formula & symmetry & system & method & remark & log D$_{tr}$ (or upper bound) for Cu in the ideal lattice at T = 600 K [log₁₀ of cm²/s] & log₁₀ Cu-ion conductivity (or upper bound) of the defect-free crystal at 600 K from MD with a DFT-corrected potential [S/cm] \\
\hline
Cu$_{3}$YS$_{3}$ & R-3 & element: Cu, temperature: 600, vacancies: 0 & PET-MAD corrected by r2SCAN, by classical dynamics & from simulated cells that differ widely & -7.96 & -3.41 \\